Calculated properties

With DFT-PBEsol, we obtain for Pd5Sn in No. 155 a volume of the unit cell (hexagonal axes, Z = 3) of 275.2 Å³.
With SevenNet-l3i5+D3(BJ) (machine-learned potential), we obtain for CsF4MgTl in No. 107 a volume of the unit cell (Z = 2) of 251.4 Å³.
Calculations on NRhRu3 in No. 221 with DFT (LDA) yield a volume of the unit cell (5 atoms) of 60.53 Å³.
Calculations on AgAu2Zn in No. 166 with PET-MAD-S 1.6 (machine-learned potential) yield a volume of the unit cell (hexagonal axes) of 202.4 Å³, a number of formula units Z of 3 and a volume per atom of 16.87 Å³.
With PET-OMat-S (machine-learned potential), we obtain for Cs2SnH6 in Fm-3m a volume of the unit cell of 746.2 Å³ and a number of atoms in the cell of 36.
Calculations on Mg3Ni4Sc in No. 123 with r2SCAN+rVV10 yield a volume of the unit cell (8 atoms) of 112.7 Å³ and a volume per atom of 14.08 Å³.
With SevenNet-0 (machine-learned potential), we obtain for TaNbAsP3 in P1 a volume of the unit cell (6 atoms) of 100.3 Å³.
With MS2, we obtain for CrB-type NiPr a volume of the unit cell (Z = 4) of 170.6 Å³.